We ran DFT (r2SCAN) on TaOsSb [F-43m] and found that its bulk over shear modulus is 2.45, its longitudinal sound speed is 4.80 km/s, its transverse sound speed is 2.47 km/s, its mean sound speed is 2.76 km/s, its Debye temperature is 304 K and its minimum lattice thermal conductivity is 0.74 W/(m K). We ran DFT (r2SCAN) on Pb2B2O5 [P1] and found that its bulk over shear modulus is 1.79, its longitudinal sound speed is 3.54 km/s, its transverse sound speed is 2.00 km/s, its mean sound speed is 2.22 km/s, its Debye temperature is 278 K and its minimum lattice thermal conductivity is 0.74 W/(m K). We ran DFT (r2SCAN) on YMgAu4 [C2/m] (remark: metallic, and in good metals electrons carry most of the heat) and found that its bulk over shear modulus is 3.15, its longitudinal sound speed is 3.38 km/s, its transverse sound speed is 1.59 km/s, its mean sound speed is 1.79 km/s, its Debye temperature is 199 K and its minimum lattice thermal conductivity is 0.51 W/(m K). We ran DFT (r2SCAN) on Zr6FeZn2 [P-62m] (remark: metallic, and in good metals electrons carry most of the heat) and found that its bulk over shear modulus is 2.86, its longitudinal sound speed is 4.57 km/s, its transverse sound speed is 2.23 km/s, its mean sound speed is 2.50 km/s, its Debye temperature is 276 K and its minimum lattice thermal conductivity is 0.69 W/(m K).